DFT results

| Compound | Symmetry | Method | Magnetic moment per formula unit [μB] |
|---|---|---|---|
| Hg3Se2Cl2 | I2_13 | r²SCAN+rVV10 | 0.00 |
| mitrofanovite Pt3Te4 | - | r²SCAN+rVV10 | 0.00 |